First-principles data

Compound; Space group; Method; Heat capacity Cv at 50 K [J/(mol K)]; Heat capacity Cv at 100 K [J/(mol K)]; Heat capacity Cv at 200 K [J/(mol K)]; Heat capacity Cv at 298 K [J/(mol K)]; Heat capacity Cv at 600 K [J/(mol K)]; Heat capacity Cv at 1000 K [J/(mol K)]
RbVO2(IO3)2; P-1; DFT (r2SCAN); 66; 122; 191; 229; 275; 289
Ca2MgFeC4O12; P-1; r²SCAN+U; 46; 140; 250; 312; 412; 460
InSbTe2; R3m; r²SCAN+rVV10; 68.0; 89.6; 97.2; 98.4; 99.6; 99.6
ZnGeF4; C2/c; r²SCAN+rVV10; 32.4; 73.8; 116.4; 132.0; 144.6; 147.6
Gd3La13O24; C2; DFT (r2SCAN); 168; 428; 736; 860; 960; 984
Li2B2S5; Cmcm; DFT (r2SCAN); 37.8; 86.4; 145.8; 174.6; 207.0; 217.8
PbCdYb; P-62m; DFT (r2SCAN); 50.7; 67.2; 72.6; 73.8; 74.7; 74.7
Ag2CaTe2; P-3m1; r²SCAN+rVV10; 70.0; 104.0; 118.5; 122.0; 124.0; 124.5
MoHoO4F; P2_1/c; DFT (r2SCAN); 25.9; 64.4; 110.6; 133.0; 160.3; 168.7
Sc2TlF7; Cmmm; DFT (r2SCAN); 56; 113; 183; 213; 239; 246
Al2BaO4; Ama2; DFT (r2SCAN); 27.3; 56.0; 97.3; 123.2; 156.8; 167.3
aragonite-type NdBO3; -; DFT (r2SCAN); 14.0; 38.0; 66.5; 82.5; 106.5; 117.0
Sc2Ba3TeO9; P6_3mc; DFT (r2SCAN); 70; 150; 250; 300; 351; 366
Cd4Te2SeS; I-42m; r²SCAN+rVV10; 92.8; 149.6; 184.0; 192.0; 197.6; 199.2
WYN3; Cmcm; DFT (r2SCAN); 15.5; 40.0; 72.5; 91.0; 113.0; 120.0
WSnCu6Se8; F-43m; DFT (r2SCAN); 139; 270; 357; 379; 394; 397